DFT results

SrMg2Sb2(0001) covered by Ga2AsP(001) [zincblende (100)] | r²SCAN+rVV10 | work of separation 1.02 J/m^2 | d_min (film–substrate) 2.51 angstrom | interfacial dipole 0.95 eV
Na2O(110) covered by CdTe(110), fit 2 | r²SCAN+rVV10 | work of separation 0.544 J/m^2 | d_min (film–substrate) 2.15 angstrom | interfacial dipole 1.61 eV
Ru(0001) covered by DyH2(111) | r²SCAN+rVV10 | work of separation 3.00 J/m^2 | d_min (film–substrate) 1.78 angstrom | ΔΦ (DyH2 relative to Ru) -2.09 eV
MgAl2O4(111) covered by LiNbO2(0001) | r²SCAN+rVV10 | work of separation 3.52 J/m^2 | d_min (film–substrate) 1.73 angstrom | interfacial dipole -0.65 eV
Fe(110)/rutile-structured TiO2(101) | r²SCAN+rVV10 (remark: this method failed a lab check: a work of adhesion's change between two substrates) | work of separation 1.99 J/m^2 | min(W_sep, 2γ_metal) 1.99 J/m^2 | θc 108 degrees
P-6m2 TaN(10-10) on Fm-3m TiN(100) | r²SCAN+rVV10 | work of separation 3.73 J/m^2 | d_min (film–substrate) 2.01 angstrom | ΔΦ (TaN relative to TiN) 2.61 eV
SiC2N4(100) covered by RbCl(100) | r²SCAN+rVV10 | work of separation 0.690 J/m^2 | d_min (film–substrate) 2.15 angstrom | interfacial dipole -2.73 eV
P4/mmm TiAlN2(110) [rock salt (100)] on Pnma Li3PO4(101), fit 2 | r²SCAN+rVV10 (remark: this method failed a lab check: work of separation) | work of separation 0.921 J/m^2
hexagonal Co(10-11) covered by Co2FeAl(110) | r²SCAN+rVV10 | work of separation 5.52 J/m^2 | d_min (film–substrate) 2.40 angstrom | ΔΦ (Co2FeAl relative to Co) 0.0933 eV
Fm-3m AgCl(100) on Pnma SrSnO3(010) | r²SCAN+rVV10 | work of separation 1.33 J/m^2 | d_min (film–substrate) 2.34 angstrom | interfacial dipole 0.473 eV
Cmc21 Bi2SiO5(110) on Pm-3m SrTiO3(110) | r²SCAN+rVV10 | work of separation 1.16 J/m^2 | d_min (film–substrate) 2.10 angstrom | interfacial dipole -1.08 eV
As2Se3(010) covered by LaNi2(110) | r²SCAN+rVV10 (remark: this method failed a lab check: work of separation) | work of separation 1.86 J/m^2
Gd2Ti2O7(110) covered by AuSn(10-10) | r²SCAN+rVV10 (remark: this method failed a lab check: work of separation) | work of separation 0.60 J/m^2
Hf(0001)/C49-structured TiSi2(001) | r²SCAN+rVV10 (remark: this method failed its lab check) | work of separation 4.00 J/m^2 | min(W_sep, 2γ_metal) 4.00 J/m^2 | θc 32 degrees
Pm-3n Nb3Au(100) on P63/mmc Pt2Si3(10-10) | r²SCAN+rVV10 | work of separation 3.78 J/m^2 | d_min (film–substrate) 2.39 angstrom | ΔΦ (Nb3Au relative to Pt2Si3) -1.04 eV
MgF2(100) covered by ZnSnF6(01-12), fit 2 | r²SCAN+rVV10 | work of separation 0.608 J/m^2 | d_min (film–substrate) 1.90 angstrom | interfacial dipole 0.937 eV